Simulation summary

* orthorhombic Mn3B4 (space group No. 71): r²SCAN+D4 volume of the unit cell 112.6 Å³, number of formula units Z 2
* tetragonal Ga2RuO6 (space group No. 136): r2SCAN volume of the unit cell (Z = 2) 183.2 Å³
* cubic Co2FeGa (space group No. 225): r²SCAN+rVV10 volume of the unit cell 180.6 Å³, number of atoms in the cell 16
* rhombohedral Pd3Tl2S2 (space group No. 166): r2SCAN volume of the unit cell (hexagonal axes, Z = 3) 424.4 Å³
* monoclinic KSrFe4As4 (space group No. 12): AM05 volume of the unit cell (Z = 2) 362.0 Å³
* orthorhombic ordered In0.4Al0.6P0.8As0.2 (space group No. 44): r2SCAN volume of the unit cell (20 atoms) 456.9 Å³, volume per atom 22.84 Å³
* KNaTa2O5F2 (space group Ima2): r2SCAN volume of the unit cell (Z = 4) 597.1 Å³
* cubic Ba2FeNbO6 (space group No. 225): MACE-MPA-0 (machine-learned potential) volume of the unit cell (Z = 4) 555.7 Å³